DFT results

Calculations on Cs2W3O9(TeO3) (space group P6_3) with HSEsol yield a calculated minimum direct band gap of 4.07 eV. With r2SCAN, we obtain for the (101) surface of BaAg2As2 (space group I4/mmm) (ending in As over Ag) an E_vac − EF of 4.7 eV. Calculations on Cd3MgSe3Te (space group P3m1) with r²SCAN-L yield a volume per atom of 30 Å³ per atom. Calculations on Ca2HoSbO6 (space group R3) with r2SCAN yield an average QTAIM atomic volume of Ca of 12.2 Å3, an average QTAIM atomic volume of Ho of 12.8 Å3, an average QTAIM atomic volume of Sb of 9.0 Å3 and an average QTAIM atomic volume of O of 14.5 Å3. Calculations on MgPt5As (space group P4/mmm) with r2SCAN yield an a-axis plasma energy of 4.4 eV and a plasma energy along the c axis of 4.3 eV. With r²SCAN shifted to the HSE06 gap+SOC, we obtain for Pt(NH3)4Cl2·4NH3 (space group P2_1/c) a threshold energy for direct absorption of 1 per micrometer of 5.55 eV, a calculated E_onset − Eg of 0.42 eV, a threshold energy for direct absorption of 10 per micrometer of 6.30 eV, a direct optical absorption coefficient α at λ = 589 nm of 0.00 per μm and an ideal solar cell efficiency η (thickness L = 0.5 μm, direct absorption) of 0.0 %. With WC, we obtain for ScZrCuZn (space group P4mm) (remark: doubtful: a missing or small moment may come from starting with too little spin, or none) a magnetization M of 0.0 μ_B/atom. Calculations on rock-salt magnesium oxide (100)/monoclinic Ag2SiS3 (001) with r²SCAN+rVV10 yield a work of separation of 0.473 J/m2, a shortest film–substrate distance of 2.39 Å and an interface dipole of -0.840 eV. Calculations on Co5Si (space group Cmmm) with r2SCAN yield a real part of the dielectric function at 633 nm of -4.4 and an imaginary part of the dielectric constant at a wavelength of 633 nm of 18. Calculations on Mg2HgZn2Se5 (space group I-4m2) (temperature: 300) with HSE06 yield a HSE06 κph(300 K) along the crystallographic c axis from the Peierls–Boltzmann equation of 1.97 W/m·K. With r²SCAN+rVV10, we obtain for titanium dioxide (101) [I4_1/amd]/tetragonal tribarium silicate (110) a work of separation of 1.61 J/m2, a shortest film–substrate distance of 1.78 Å and an interface dipole of 3.01 eV. Calculations on Zr2Ir5Si3 (space group Cmc2_1) with r2SCAN yield a calculated energy band gap of 0.0 eV. Calculations on amorphous Si0.57Ba0.33Al0.1O1.26N0.24 with r²SCAN+rVV10 (remark: a learned potential made the glass) yield a specific heat capacity in the harmonic approximation at 500 K of 0.592 kJ/(kg K) and a specific heat capacity in the harmonic approximation at 600 K of 0.622 kJ/(kg K). With r2SCAN, we obtain for the (102) surface of Ca2In (space group Pnma) (remark: perhaps lowered by a distortion) a surface energy σ of 0.7 J/m2. With HSE06+BSE, we obtain for Na2CdCl4 (space group Cmmm) (on the lattice of Na2CdBr4) a lowest direct exciton binding energy of 1.536 eV, a lowest optically allowed excitonic transition energy of 4.099 eV and a 589 nm refractive index with excitonic contributions included of 1.740. With r2SCAN, we obtain for Cr8Co (space group I4/mmm) (+3% biaxial strain in the (001) plane) (remark: doubtful) a unit cell dimension a of 8.721 Å, a c lattice constant of 2.785 Å, a mass per unit volume of 7.446 g/cc, a mean nearest-neighbour distance of 2.474 Å, a minimum first-shell coordination distance d_min of Cr of 2.473 Å and a longest Cr–X distance (X = first-shell neighbor) of 2.502 Å.